Simulation summary

At the MEAM (force field) level, Pd₃V (P6₃/mmc) shows a unit cell volume of 115.9 Å³, a number of formula units Z of 2 and a volume per atom of 14.49 Å³. According to DFT-r2SCAN, Hf₃NPt (Cmcm) has a unit cell volume (Z = 4) of 329.6 Å³. According to DFT-PBEsol, InPbSb (P6₃mc) has a unit cell volume of 182.6 Å³ and a number of formula units Z of 2. At the PET-OMat-S+D3(BJ) (machine-learned potential) level, Sn2S3Se (Pm) shows a unit cell volume (6 atoms) of 141.7 Å³ and a volume per atom of 23.62 Å³. At the r2SCAN+SOC level, SrAlPdGe2 (I-4m2) shows a unit cell volume (10 atoms) of 198.7 Å³. According to DFT-r2SCAN, FePSc (P6̄2m) has a unit cell volume of 127.3 Å³, a number of formula units Z of 3 and a volume per atom of 14.14 Å³. At the rev-vdW-DF2 level, Hf₂SSe₂Te (P3m1) shows a unit cell volume of 151.5 Å³ and a number of formula units Z of 1. According to DFT-PBEsol, Al₂Se₃ (aluminum selenide) (Pna2₁) has a unit cell volume of 859.8 Å³, a number of formula units Z of 8 and a volume per atom of 21.50 Å³.